Q: What does DFT-r2SCAN give for AgReF<sub>6</sub> (space group R-3)?
A: The net moment is 2.0 μB/formula unit.

Q: What does DFT-r2SCAN give for Ni<sub>16</sub>Dy<sub>6</sub>Si<sub>7</sub> (space group Fm-3m) (remark: 4f moments left out)?
A: The net moment is 0.00 μB/formula unit.

Task: estimate the r²SCAN+rVV10 result for AgLuSrTe<sub>3</sub> (space group P2<sub>1</sub>/m).
Answer: net moment 0.00 μB/formula unit

Q: What does r²SCAN+rVV10 give for BaMn5Sb4 (space group I-4m2)?
A: The net moment is 5.0 μB/formula unit.

Q: What does PBE+U give for NiV<sub>7</sub>Na<sub>4</sub>O<sub>16</sub> (space group Pm) (remark: another spin order may be lower)?
A: The net moment is 11.00 μB/formula unit.

Task: estimate the DFT-r2SCAN result for Sr2CuWO6 (space group C2/m) (remark: other calculations of this phase find no net moment).
Answer: net moment 1.0 μB/formula unit

Q: What does DFT-HSE06 give for LiBa2AgP2 (space group P-6m2)?
A: The net moment is 0.00 μB/formula unit.

Task: estimate the mBJ result for CrSiSe<sub>3</sub> (space group R-3) (remark: other calculations of this phase find no net moment).
Answer: net moment 3.0 μB/formula unit

Task: estimate the DFT-r2SCAN result for Co3CuInSb (space group P3m1) (remark: another spin order may be lower).
Answer: net moment 3.08 μB/formula unit

Q: What does r²SCAN+rVV10 give for Cr2WSe5 (space group P3m1) (remark: the magnetic order is undecided)?
A: The net moment is 6.0 μB/formula unit.

Q: What does DFT-r2SCAN give for NiPS (space group C2/c)?
A: The net moment is 0.00 μB/formula unit.

Task: estimate the optB88-vdW result for GaCrS<sub>3</sub> (space group Cmc2<sub>1</sub>) (remark: another spin order may be lower).
Answer: net moment 3.0 μB/formula unit

Task: estimate the DFT-r2SCAN result for Mo8Ge8Si7As (space group I4mm).
Answer: net moment 0.00 μB/formula unit

Q: What does DFT-r2SCAN give for V<sub>3</sub>C<sub>2</sub> (space group Cmcm)?
A: The net moment is 0.00 μB/formula unit.

Task: estimate the r²SCAN+U result for Co<sub>3</sub>C<sub>2</sub>O<sub>10</sub>Se<sub>2</sub> (space group C2/m).
Answer: net moment 0.00 μB/formula unit

Q: What does DFT-r2SCAN give for Ni9ZnGa2 (space group P4/mmm)?
A: The net moment is 3.33 μB/formula unit.

Q: What does DFT-PBE give for NiNa<sub>3</sub>H<sub>5</sub> (space group P4/nmm)?
A: The net moment is 0.00 μB/formula unit.

Q: What does DFT-HSE06 give for V<sub>3</sub>Sc<sub>2</sub>O<sub>8</sub> (space group C2/m)?
A: The net moment is 0.00 μB/formula unit.

Q: What does DFT-r2SCAN give for MgS (space group I4cm)?
A: The net moment is 0.00 μB/formula unit.

Q: What does rev-vdW-DF2 give for Ag2Sr3O4Br2 (space group I4/mmm)?
A: The net moment is 0.00 μB/formula unit.

Task: estimate the r²SCANh result for brunogeierite (Fe<sub>2</sub>GeO<sub>4</sub>) (remark: in its own antiferromagnetic order).
Answer: net moment 0.00 μB/formula unit

Task: estimate the PBE+U result for Ti<sub>2</sub>ZnCoO<sub>6</sub> (space group P1) (remark: another spin order may be lower).
Answer: net moment 3.0 μB/formula unit

Q: What does DFT-r2SCAN give for Mn<sub>2</sub>ThSr<sub>2</sub>As<sub>4</sub> (space group C2/m)?
A: The net moment is 0.00 μB/formula unit.

Task: estimate the DFT-r2SCAN result for CuBS<sub>2</sub> (space group P-4m2).
Answer: net moment 0.00 μB/formula unit